We ran r2SCAN meta-GGA on cubic HfRb₂Br₆ (#225) (remark: without LO-TO splitting) and found that its highest phonon wavenumber at q = 0 (without LO–TO splitting) is 207 cm^-1.
We ran EAM (force field) on orthorhombic Mo₃Ti₅ (#25) (remark: without LO-TO splitting) and found that its highest phonon wavenumber at q = 0 (without LO–TO splitting) is 309 cm^-1.
We ran DFT (PBEsol) on trigonal TiZnTeO₆ (#149) (remark: without LO-TO splitting) and found that its highest phonon wavenumber at q = 0 (without LO–TO splitting) is 653 cm^-1.
We ran r2SCAN meta-GGA on SrAg2GeSe2S2 (C2) (remark: without LO-TO splitting) and found that its highest phonon wavenumber at q = 0 (without LO–TO splitting) is 382 cm^-1.